First-principles data

We ran r2SCAN+D3(BJ) on an ultrathin sheet of WReTe4 (space group #2) (1-layer) and found that its cleavage energy is 0.42 J/m2.
When an ultrathin sheet of discandium trisulfide (space group #164) (3 layers thick) is calculated with rev-vdW-DF2, the cleavage energy is 0.27 J/m2.
When a sheet of ZrSn2S6 (space group P-31m) (2 layers) is calculated with rVV10, the cleavage energy is 0.33 J/m2.
When an ultrathin sheet of pyrophyllite dehydroxylate (Al2Si4O11) (2 layers thick) is calculated with MACE-MPA-0+D3(BJ) (machine-learned potential), the cleavage energy is 0.23 J/m2.
When an ultrathin sheet of Ca2MnI6 (space group #162) (2 layers thick) is calculated with rVV10, the cleavage energy is 0.25 J/m2.
We ran r2SCAN+D3(BJ) on an ultrathin sheet of MgAl2Se4 (space group #166) (2 layers thick) and found that its cleavage energy is 0.26 J/m2.
We ran vdW-DF-C09 on an ultrathin sheet of LiCrBr4 (space group #10) (1-layer) and found that its cleavage energy is 0.39 J/m2.
When an ultrathin sheet of Sb6SeTe8 (space group #12) (2 layers thick) is calculated with rVV10, the cleavage energy is 0.43 J/m2.